Simulation summary

When TlBa$_2$Nb$_3$O$_{10}$ (P4/mmm) is calculated with r2SCAN shifted to the HSE06 gap, the refractive index at 589 nm (across c) is 2.20 and the refractive index at 589 nm (along c) is 2.22. When scheelite-type HfSiO4 (I41/a) is calculated with r2SCAN shifted to the HSE06 gap, the refractive index at 589 nm (across c) is 1.96 and the refractive index at 589 nm (along c) is 1.94. We ran r2SCAN shifted to the HSE06 gap on Ca$_3$AlTi$_2$Si$_3$O$_{14}$F (P$\bar{1}$) and found that its refractive index at 589 nm (at 44° from c) is 1.84, its refractive index at 589 nm (at 44° from a) is 1.85 and its refractive index at 589 nm (along b) is 1.96. When Li$_4$PdSbO$_6$ (C2) is calculated with r2SCAN shifted to the HSE06 gap, the refractive index at 589 nm (nearly perpendicular to the ab plane) is 2.11, the refractive index at 589 nm (at 8° from b) is 2.26 and the refractive index at 589 nm (at 7° from a) is 2.36. We ran r2SCAN shifted to the HSE06 gap on Cs$_2$Pd(SeO$_3$)$_2$ (C2/m) and found that its refractive index at 589 nm (at 51° from a) is 1.77, its refractive index at 589 nm (at 20° from c) is 1.79 and its refractive index at 589 nm (along b) is 1.99. When BaLaCuO$_3$ (Cmcm) is calculated with r2SCAN shifted to the HSE06 gap, the refractive index at 589 nm (along a) is 2.11, the refractive index at 589 nm (along b) is 2.01 and the refractive index at 589 nm (along c) is 2.03. When Cs$_3$NaNp$_2$Se$_6$ (C2/m) is calculated with r2SCAN+rVV10 shifted to the HSE06 gap, the refractive index at 589 nm (perpendicular to the ab plane) is 2.30, the refractive index at 589 nm (at 38° from b) is 2.49 and the refractive index at 589 nm (at 38° from a) is 2.51. We ran r2SCAN+rVV10 shifted to the HSE06 gap on C16H22N2O20P4Zn3 (P-1) and found that its refractive index at 589 nm (at 36° from b) is 1.57, its refractive index at 589 nm (at 39° from c) is 1.74 and its refractive index at 589 nm (at 50° from a) is 1.79. When Ag3BrCl2 (Cc) is calculated with r2SCAN+rVV10 shifted to the HSE06 gap, the refractive index at 589 nm (at 5° from c) is 2.19, the refractive index at 589 nm (along b) is 2.22 and the refractive index at 589 nm (nearly perpendicular to the bc plane) is 2.22. When AgScP$_2$O$_7$ (P2$_1$/c) is calculated with r2SCAN shifted to the HSE06 gap, the refractive index at 589 nm (perpendicular to the bc plane) is 1.71, the refractive index at 589 nm (along b) is 1.73 and the refractive index at 589 nm (along c) is 1.73. We ran r2SCAN+rVV10 shifted to the HSE06 gap on Sr$_4$GeBr$_4$ (C2/m) and found that its refractive index at 589 nm (along b) is 2.74, its refractive index at 589 nm (at 10° from c) is 2.78 and its refractive index at 589 nm (nearly perpendicular to the bc plane) is 2.97. We ran r2SCAN+rVV10 shifted to the HSE06 gap on C$_{10}$H$_{13}$BiI$_2$O$_2$ (C2/c) and found that its refractive index at 589 nm (at 39° from a) is 1.91, its refractive index at 589 nm (along b) is 1.99 and its refractive index at 589 nm (at 13° from c) is 2.21. We ran r2SCAN+U shifted to the HSE06 gap on CaMn2F10 (C2) and found that its refractive index at 589 nm (along c) is 1.54, its refractive index at 589 nm (along b) is 1.62 and its refractive index at 589 nm (perpendicular to the bc plane) is 1.65. When Na$_2$Mn$_3$Cl$_8$ (R$\bar{3}$m) is calculated with r2SCAN+U shifted to the HSE06 gap, the refractive index at 589 nm (across c) is 1.73 and the refractive index at 589 nm (along c) is 1.72. When K$_2$PbZr$_3$O$_8$ (R3m) is calculated with r2SCAN shifted to the HSE06 gap, the refractive index at 589 nm (across c) is 2.02 and the refractive index at 589 nm (along c) is 1.87. When Ag$_5$Br$_2$F$_5$ (P$\bar{1}$) is calculated with r2SCAN shifted to the HSE06 gap, the refractive index at 589 nm (at 41° from b) is 0.89, the refractive index at 589 nm (at 30° from c) is 0.93 and the refractive index at 589 nm (at 46° from a) is 1.87. When Li$_6$TeS$_2$ (I4/mmm) is calculated with r2SCAN shifted to the HSE06 gap, the refractive index at 589 nm (across c) is 2.10 and the refractive index at 589 nm (along c) is 2.13. When CsPbCuS2 (P2/c) is calculated with r2SCAN+rVV10 shifted to the HSE06 gap, the refractive index at 589 nm (perpendicular to the bc plane) is 2.42, the refractive index at 589 nm (along b) is 2.89 and the refractive index at 589 nm (along c) is 2.91. When BaIn2UBr8 (P2/m, No. 10) is calculated with r2SCAN+U shifted to the HSE06 gap, the refractive index at 589 nm (at 32° from c) is 1.93, the refractive index at 589 nm (along b) is 1.97 and the refractive index at 589 nm (at 36° from a) is 2.11. We ran r2SCAN+U+rVV10 shifted to the HSE06 gap on Cs3Ti2Cl9 (P63/mmc) and found that its refractive index at 589 nm (across c) is 1.82 and its refractive index at 589 nm (along c) is 1.84. When LiCd$_2$AlTe$_4$ (I$\bar{4}$) is calculated with r2SCAN+rVV10 shifted to the HSE06 gap, the refractive index at 589 nm (across c) is 2.81 and the refractive index at 589 nm (along c) is 2.78. When KThCl$_5$ (C2/c) is calculated with r2SCAN+rVV10 shifted to the HSE06 gap, the refractive index at 589 nm (at 17° from c) is 1.67, the refractive index at 589 nm (along b) is 1.72 and the refractive index at 589 nm (at 41° from a) is 1.73. We ran r2SCAN+rVV10 shifted to the HSE06 gap on KGdMnTe3 (Cmcm) and found that its refractive index at 589 nm (along a) is 3.04, its refractive index at 589 nm (along b) is 2.68 and its refractive index at 589 nm (along c) is 3.09. When SrCrF$_5$ (P2$_1$/c) is calculated with r2SCAN+U shifted to the HSE06 gap, the refractive index at 589 nm (along c) is 1.46, the refractive index at 589 nm (perpendicular to the bc plane) is 1.48 and the refractive index at 589 nm (along b) is 1.48.